Computed values

r2SCAN+U gives FeAmO3 (#62) a μ_0M_s of 1.18 T.

DFT-r2SCAN gives Ta3MnAl2C (#227) a μ_0M_s of 0.26 T and an electron spin polarisation at ε_F of 33 %.

r2SCAN+rVV10 predicts that Eu3Si2As4 (#14) has a μ_0M_s of 1.11 T and an electron spin polarisation at ε_F of 85 %.

r2SCAN+U+rVV10 predicts that Ag2MnAuCl6 (#1) has a μ_0M_s of 0.20 T and an electron spin polarisation at ε_F of 47 %.